Calculated properties

formula  space group  case  functional  result
Hg2Ge2As3P  C2  at 300 K  r²SCAN+rVV10  median mean free path of heat-carrying phonons 20 nm; median speed of heat-carrying phonons 1.8 km s⁻¹; κ-weighted median phonon relaxation time 13 ps
CsK2Br3  Immm  neutral Cs-on-K antisite, 30-atom cell  HSE06  average nearest-neighbor outward relaxation at the defect site 0.166 Å; largest atomic shift in the host crystal 0.185 Å
Mo6GeSi  Pm-3  -  PET-MAD-S 1.6 (machine-learned potential)  volume 14.9 Å^3/atom
Ce5C6Br3  No. 12  (31-4) face, top layer 2 Ce, then CeC6Br3  r²SCAN  half the trace of the surface stress tensor (tensile positive) 0.6 N/m
Y-Ga-Al compound YGa2Al  No. 62  -  r²SCAN  Fermi-level DOS projected onto Y 4d orbitals (per eV per Y atom) 0.32; Fermi-level DOS projected onto Ga 4s orbitals (per eV per Ga atom) 0.021; Fermi-level DOS projected onto Ga 4p orbitals (per eV per Ga atom) 0.12; Fermi-level DOS projected onto Al 3p orbitals (per eV per Al atom) 0.078
Ba6RhAs2Br3  No. 12  -  r²SCAN+rVV10  electron eff. mass (5° off the (100) normal) 1.6 m_e; me* at 5° from c 2.6 m_e; effective mass of electrons along the crystallographic b axis 2.7 m_e
LaFe5P3  Cmcm  j: 1.0, double counting: fixed, bands: r2scan, kelvin: 600  r²SCAN+DMFT at 600 K with J = 1 eV and a fixed double counting  magnetic-ion contribution to the states at the poorer edge of the DMFT gap (0 if there is no gap or a wide band sets it) 0.00 %
Sr2MnO3Cl  No. 129  -  r²SCAN+U  charge-current spin polarization Pj 100 %